Calculated properties

compound	space group	system	theory	remark	result	expt.
AlPO4	I41/amd	-	r2SCAN	-	heat of formation -2.62 eV/atom	AlPO4 (berlinite, P3121): formation enthalpy = -1733.4 kJ/mol, or -2.9942 eV/atom (298.15 K)
Be2BaSi2O7	#31	Ni-for-Be substitution	r2SCAN with HSE06 band edges	-	number of unpaired electrons per defect of charge +1 3; number of unpaired electrons per defect of charge 0 2; number of unpaired electrons per defect of charge -1 1; number of unpaired electrons per defect of charge -2 0.00; number of unpaired electrons per defect of charge -4 0.00	-
Mn7CuLa8O24	#123	-	r2SCAN+U	-	magnetization M 0.65 μB per atom	-
tetragonal spinel Cu2GeO4	-	-	r2SCAN+U+rVV10	-	cell volume per atom 10.4 Å^3/atom	-
In4Bi3S10	#2	H interstitial defect	r2SCAN with HSE06 band edges	-	zero-phonon line energy E_ZPL for capture of a hole by the defect with charge -1 1.10 eV; relaxation energy E_rel (hole capture, initial charge -1) 0.36 eV; mean phonon energy of the q → q + 1 hole-capture transition with q = -1 26 meV; classical barrier ΔEb for non-radiative hole capture in the -1 charge state 0.39 eV; emission peak energy for radiative hole capture in charge state -1 0.75 eV; luminescence band width at 300 K for capture of a hole by the defect with charge -1 0.33 eV	-
RhY2Ge	#11	-	r2SCAN	-	plasma frequency ωp 2.64 eV; √⟨v_F²⟩ 3.14 ×10⁵ m/s; ρ0λ product 23.9 ×10⁻¹⁶ Ω m²; lowest plasma frequency ωp 2.22 eV; ħω_p (max) 3.08 eV; resistivity–mean free path product along the best axis 17.0 ×10⁻¹⁶ Ω m²	-
Au6TlCs3S5	#157	-	r2SCAN+rVV10 shifted to the HSE06 gap	-	absorption threshold for vertical transitions at α = 1 μm⁻¹ 3.31 eV; computed absorption edge offset above Eg 0.32 eV; absorption threshold for vertical transitions at α = 10 μm⁻¹ 3.72 eV; coefficient of direct absorption for 589 nm light 0.00 per μm; η_max of an ideal 0.5 μm thick solar cell (direct transitions only) 2.3 %	-
CuYBaTe2S	#63	-	r2SCAN+rVV10 and r2SCAN	-	conduction-band Fröhlich electron–phonon coupling constant 0.965; electron polaron binding energy Ep 23 meV; polaron mass for electrons 0.51 mₑ; αh 1.05; polaronic binding energy of a hole 25 meV; effective mass of the hole polaron 0.55 mₑ	-
cubic dimagnesium silicide	-	under uniaxial strain of +1.2% in the [001] direction	WC	-	strain-induced change in total energy 1.029 meV/atom; uniaxial stress (+ tensile, − compressive) 1.310 GPa	-
AlW3(211) surface	#223	W termination above WAl	r2SCAN	-	electron work function 4.45 eV	-
NiBiAs	P21/c	-	r2SCAN	-	DOS at EF 0.43 per eV per atom	-
Nb2Sr4O9	#176	valence-band holes	r2SCAN + spin-orbit coupling	The holes are so heavy that they may hop rather than move in bands, which the calculation assumes	Seebeck coefficient at 900 K and a carrier concentration of 1e+18 cm⁻³ 831 μV/K; Seebeck coefficient at 900 K and a carrier concentration of 1e+19 cm⁻³ 632 μV/K; Seebeck coefficient at 900 K and a carrier concentration of 1e+20 cm⁻³ 434 μV/K; Seebeck coefficient at 900 K and a carrier concentration of 1e+21 cm⁻³ 235 μV/K	-
SrSb2B4O12	C2/c	-	r2SCAN	-	b-axis hole effective mass 4.3 mₑ; effective mass of holes normal to the (100) plane 4.6 mₑ; c-axis hole mass mh,c 6.6 mₑ	-
AgCuCs4P2	#12	-	r2SCAN+rVV10	-	energy above the convex hull 2 meV/atom; cohesive energy of the solid 2.62 eV/atom; theoretical density 4.84 g/cm3	-
AgYSrTe3	#11	-	r2SCAN+rVV10	-	vib. free energy (50 K) 17 meV/atom; vib. free energy (100 K) 10 meV/atom; vib. free energy (200 K) -20 meV/atom; vib. free energy (298 K) -61 meV/atom; vib. free energy (600 K) -233 meV/atom; vib. free energy (1000 K) -521 meV/atom	-
BaY7Mo8F48	R-3	-	r2SCAN+U	-	compression modulus 7 GPa	-